First-principles data

Crystal; Space group; System; Functional; Result
Si2C3; C2/m; -; DFT-HSE06; theoretical E_gap 1.7 eV
Rh5Y8C12; C2/m; -; DFT-r2SCAN; "44 component of the elastic stiffness tensor in Voigt notation 56.6 GPa; 55 component of the elastic stiffness tensor in Voigt notation 79.7 GPa; 66 component of the elastic stiffness tensor in Voigt notation 52.5 GPa; 15 component of the elastic stiffness tensor in Voigt notation -30.2 GPa; 25 component of the elastic stiffness tensor in Voigt notation 8.6 GPa; 35 component of the elastic stiffness tensor in Voigt notation -34.1 GPa"
Sr3Si2As4; C2/c; -; DFT-r2SCAN; electronic dielectric permittivity εel (r2SCAN meta-GGA) 8.43
wurtzite silicon carbide; -; +3.6% shear strain between [11-20] and [1-100]; DFT-PBEsol; minimum optical phonon frequency ω_min at the Γ point (imaginary modes negative) 250.4 1/cm
Sn2Tl2KBr7; Imm2; -; DFT-HSE06; "theoretical minimum direct band gap 2.26 eV; theoretical electronic band gap Eg with SOC included 2.06 eV; theoretical direct gap Eg,dir with spin-orbit coupling included 2.06 eV"
C14H20N2O; P-1; -; r²SCAN+rVV10; "B/G ratio 2.16; longitudinal sound velocity 3.87 km/s; S-wave velocity VS 2.07 km/s; average sound velocity 2.31 km/s; Debye temperature TD 349 K; κL,min 1.1 W/m·K"
KGeO6I; P312; -; DFT-HSE06; minimum optical phonon frequency ω_min at the Γ point (imaginary modes negative) 101.8 1/cm
Ca4GeP4; P42/nmc; H_{i} defect; r²SCAN with HSE06 band edges; "donor level (+1/0) above Ev 0.78 eV; donor level (+1/0) below Ec 0.03 eV"